Calculated properties

LiF (P4_2/mnm, tetragonal) / r²SCAN+rVV10 / magnetic moment: 0.00 μB/formula unit